Formula & Space group & Method & Result \\
\hline
K2BaMnV2O8 & P-3m1, #164 & DFT (PBEsol) & volume of the unit cell (Z = 1) 201.9 Å³ \\
Fe5O8 & P4_32_12, #96 & r²SCAN+U & cell volume 580.3 Å³; number of atoms in the cell 52; volume per atom 11.16 Å³ \\